Task: estimate the DFT-r2SCAN result for Cu1 Eu2 In4 Rh1 (Amm2).
Answer: electrons per atom (filled shells, Cu 3d) 9.7, band centre from the Fermi level (filled shells, Cu 3d) -3.26 eV, electrons per atom (filled shells, In 5s) 1.1, band centre from the Fermi level (filled shells, In 5s) -5.84 eV, electrons per atom (filled shells, In 5p) 2.0 and band centre from the Fermi level (filled shells, In 5p) -2.68 eV

Q: What does DFT-r2SCAN give for La4CO3 (Cmmm)?
A: The mean interband ε2 from 800 to 2500 nm is 2.9.

Task: estimate the anisotropic Eliashberg theory in r2SCAN result for In (I4/mmm).
Answer: superconducting temperature by anisotropic Eliashberg theory in r2SCAN, with any correction for spin-orbit coupling 4.3 K

Task: estimate the r2SCAN+U result for Sr3MnFeO7 (I4mm).
Answer: energy above hull 12 meV/atom and density 5.48 g/cm³

Task: estimate the r2SCAN+rVV10 shifted to the HSE06 gap result for Fe1 In2 Se4 (I-4).
Answer: refractive index at long wavelengths 2.52, electronic permittivity 6.36, refractive index at 589 nm 2.80, birefringence at long wavelengths 0.057, birefringence at 589 nm 0.099 and onset of direct absorption at 1 per μm 2.17 eV

Task: estimate the DFT-r2SCAN result for La5 Pt6 (Cmmm).
Answer: energy of formation -1.23 eV per atom

Q: What does DFT-r2SCAN give for AgHg2GaS4 (I-42m)?
A: The vibrational free energy (50 K) is 29 meV/atom, the vibrational free energy (100 K) is 22 meV/atom, the vibrational free energy (200 K) is -4 meV/atom, the vibrational free energy (298 K) is -40 meV/atom, the vibrational free energy (600 K) is -193 meV/atom and the vibrational free energy (1000 K) is -455 meV/atom.

Task: estimate the HSE06 with spin–orbit coupling result for As4 Ni2 Pd2 Ti2 Zr1 (Pm).
Answer: undoped conductivity over relaxation time (third, 300 K) 8.2 ×10¹⁸ per Ω m s, undoped conductivity over relaxation time (third, 600 K) 9.4 ×10¹⁸ per Ω m s and undoped conductivity over relaxation time (third, 900 K) 11 ×10¹⁸ per Ω m s

Q: What does r2SCAN+rVV10 give for Hf1 Rb3 Sc3 Se8 (R-3m) (at 600 kelvin)?
A: The lattice thermal conductivity (a) is 1.2 W/(m K), the lattice thermal conductivity (b) is 1.2 W/(m K) and the lattice thermal conductivity (c) is 0.69 W/(m K).

Task: estimate the DFT-r2SCAN result for Al3 As2 B1 P2 (Pmm2).
Answer: mean electron mass 0.35 electron masses

Q: What does DFT (LDA) give for a 2D sheet of Au2 F8 Mg1 (C2/m) (number of layers: 1)?
A: The theoretical band gap is 1.80 eV.

Q: What does r2SCAN with spin–orbit coupling give for n-type carriers in N1 Y1 (P63/mmc)?
A: The Seebeck coefficient at 900 K (doping 1e+18 per cm³) is -581 μV/K, the Seebeck coefficient at 900 K (doping 1e+19 per cm³) is -389 μV/K, the Seebeck coefficient at 900 K (doping 1e+20 per cm³) is -201 μV/K and the Seebeck coefficient at 900 K (doping 1e+21 per cm³) is -66 μV/K.

Task: estimate the DFT-r2SCAN result for VWPt2 (Cmmm).
Answer: states at the Fermi level 0.56 per eV per atom

Task: estimate the DFT-r2SCAN result for Al4 Ba1 Mg8 (I4/mmm).
Answer: theoretical band gap 0.00 eV

Task: estimate the DFT-r2SCAN result for Sc2 Zn3 Zr1 (P-3m1).
Answer: log moment slope with log volume 3.96 and hydrostatic bulk modulus 90.7 GPa

Q: What does r2SCAN+rVV10 give for KCaAsO4·8H2O (Amm2)?
A: The density is 2.09 g/cm³, the energy above competing phases is -9 meV/atom and the cohesive energy is 3.88 eV/atom.

Task: estimate the r2SCAN with spin–orbit coupling result for free holes in Ag1 F5 Se1 (Cc) (remark: The holes are so heavy that they may hop rather than move in bands, which the calculation assumes).
Answer: highest power factor over relaxation time (300 K) 6.5 ×10¹⁰ W/(m K² s)

Q: What does TPSS give for an Ir dopant on a Ge site (IrGe) in alpha-cristobalite GeO2 (P41212) (site fraction 1/8)?
A: The net spin moment of the cell is 3 μB and the largest spin moment on one atom is 1.776 μB.

Q: What does DFT-r2SCAN give for the (10-10) surface of C36 HfZn2 (P63/mmc) (ending in half a plane of Zn over Hf2Zn3)?
A: The tensile surface stress averaged over directions is 1.3 N/m.

Task: estimate the DFT-r2SCAN result for Ce1 Ir1 Sn1 (P-62m).
Answer: resistivity times mean free path along worst axis 78.5 ×10⁻¹⁶ Ω m²

Task: estimate the DFT-r2SCAN result for Nb1 Pd1 Pt1 (Cmcm).
Answer: reflectance (450 nm) 52 %, reflectance (550 nm) 54 %, reflectance (633 nm) 53 % and reflectance (650 nm) 53 %

Task: estimate the DFT-PBEsol result for Rb2 S4 Sn2 Sr1 (C2/m) ((001) plane strained biaxially by +1%).
Answer: energy relative to the unstrained cell 0.882 meV/atom and mean in-plane stress, positive in tension 0.516 GPa

Task: estimate the DFT-r2SCAN result for Bi2 Hf3 Pt1 Zr3 (P-62m).
Answer: quadrupole coupling size (Zr) 27.9 MHz, highest NQR line (Zr) 7.45 MHz and field gradient's asymmetry (Bi) 0.00

Q: What does PBEsol, with HSE06's band energies give for Rb3Au2Br (I4/mmm)?
A: The hole mobility in the basal plane, where the crystal is tetragonal, trigonal or hexagonal is 8 cm²/(V s).